DFT results

compound; symmetry; method; result
CuCd4As3; P-6m2; PBEsol; "cell volume V 168.7 Å³; number of formula units Z 1"
monoclinic CuF2; P2_1/c; r2SCAN; "cell volume V 68.88 Å³; number of atoms in the cell 6"
Li2SrGeO4; I-42m; HSE06; cell volume V (16 atoms) 187.8 Å³
KAsF6; R-3; SevenNet-l3i5 (machine-learned potential); "cell volume V (hexagonal axes) 440.2 Å³; number of atoms in the cell 24"
Hf3Ir3BeSi2; P-62m; r2SCAN; cell volume V (Z = 1) 136.3 Å³
Te2PtS6; C2/m; HSE06+D3; "cell volume V 439.5 Å³; number of formula units Z 2"
MgCdSTe; Amm2; MS-B86bl; "cell volume V 195.8 Å³; number of formula units Z 2"
KVN2; C2/c; r2SCAN; cell volume V (Z = 8) 544.6 Å³
Cd6SSe2Te3; Pm; HISS; cell volume V (Z = 1) 369.8 Å³
K2RbSc3Te6; Cm; PBEsol; cell volume V (Z = 2) 767.3 Å³
MgSiO3; Ibam; PBEsol; cell volume V (40 atoms) 563.5 Å³
GeSSe; C2/m; r2SCAN+D3(BJ); cell volume V (12 atoms) 330.2 Å³
Cr3Si-type Nb3Pt; -; r2SCAN; "cell volume V 138.5 Å³; number of formula units Z 2"
SrNi2B2N; I4/mmm; r2SCAN; "cell volume V 134.6 Å³; number of formula units Z 2"
In2BP3; I-4m2; PBEsol; cell volume V (12 atoms) 240.6 Å³
NiAs-type AlP; P6_3/mmc; r2SCAN; "cell volume V 63.96 Å³; number of formula units Z 2"
MgHgBe3S5; R3m; PBEsol; "cell volume V (hexagonal axes) 531.5 Å³; number of atoms in the cell 30"
CuSnS3; R-3; rVV10; cell volume V (hexagonal axes, 30 atoms) 649.8 Å³
Rb2SrPb2Se4; C2/m; PBEsol; "cell volume V 604.6 Å³; number of atoms in the cell 18; volume per atom 33.59 Å³"
Sb2Te3; P21/m; PBEsol; cell volume V (Z = 2) 335.0 Å³
CH4N2S; P2_1/c; HSE06+D3; "cell volume V 380.3 Å³; number of formula units Z 4; volume per atom 11.88 Å³"
Sr7Ga16PoTe16Se16; P1; HSEsol; "cell volume V 1649 Å³; number of atoms in the cell 56"
Fe3Br2Cl6; P1; r2SCAN; "cell volume V 279.9 Å³; number of atoms in the cell 11"
In2AsSb; P3m1; RPBE; "cell volume V 135.4 Å³; number of atoms in the cell 4; volume per atom 33.84 Å³"